DFT results

According to r2SCAN, Sr2Pd3Ag (space group #166) has a reflectivity for light of wavelength 450 nm of 48 %, a reflectivity for light of wavelength 550 nm of 55 %, a reflectivity for light of wavelength 633 nm of 53 % and a reflectivity for light of wavelength 650 nm of 52 %.